| Crystal | Symmetry | Method | Result |
|---|---|---|---|
| Ca₈CuNi₃ | Pm | DFT (r2SCAN) | average distance from Ni to its 2 nearest neighbors 2.359 Å; average distance from Cu to its 2 nearest neighbors 2.402 Å |
| double perovskite Sr₂DyRuO₆ | - | r2SCAN shifted to the HSE06 gap | n(589 nm) at 12° from the a axis 2.33; refractive index nb at 589 nm 2.34; principal refractive index at 589 nm (axis inclined 23° to c) 2.38 |